First-principles data

| formula | symmetry | system | functional | HSE06 minimum same-k energy spacing from the lowest conduction band to the next near the conduction band minimum (up to 5 eV) [eV] | HSE06 hole effective mass along the lightest direction [m0] | largest principal hole effective mass (HSE06) [m0] | assured HSE06 hole DOS effective mass [m0] | hole Fermi surface complexity factor (HSE06) | assured hole Fermi surface complexity factor (HSE06) |
|---|---|---|---|---|---|---|---|---|---|
| InScSe2 | No. 166 | carriers: both | hybrid DFT (HSE06) | 0.18 | 0.10 | 0.38 | 0.24 | 1.3 | 1.3 |